* TaTi2C3 (Immm): PET-MAD-S 1.6 (machine-learned potential) unit cell volume (Z = 2) 126.4 Å³, volume per atom 10.53 Å³
* TiNb (#123): r²SCAN+SOC unit cell volume 34.98 Å³, number of atoms in the cell 2, volume per atom 17.49 Å³
* Sc5Co4Pt (#123): r²SCAN unit cell volume (Z = 1) 159.8 Å³, volume per atom 15.98 Å³
* Co3Ni2 (P4/mmm): GGA-PBEsol unit cell volume (Z = 2) 104.1 Å³, volume per atom 10.41 Å³
* periclase (MgO): PET-OMat-S (machine-learned potential) unit cell volume 77.13 Å³, number of formula units Z 4
* NaSb3O4Br2 (#38): LDA unit cell volume (20 atoms) 345.9 Å³, volume per atom 17.29 Å³
* NiZnSi (P42/mmc): GGA-PBEsol unit cell volume (Z = 2) 82.04 Å³
* GeZrO4 (Cmmm): r²SCAN unit cell volume 133.8 Å³, number of atoms in the cell 12
* spinel MgIn2S4: r²SCAN+rVV10 unit cell volume 1247 Å³, number of atoms in the cell 56
* Cd3Zn2TeSe4 (#44): r²SCAN+rVV10 unit cell volume 536.8 Å³, number of atoms in the cell 20, volume per atom 26.84 Å³
* In2PAs (P3m1): GFN1-xTB (tight binding) unit cell volume (4 atoms) 109.0 Å³
* Rb2ZrClI5 (I4mm): PET-MAD-S 1.6 (machine-learned potential) unit cell volume 754.6 Å³, number of formula units Z 2, volume per atom 41.92 Å³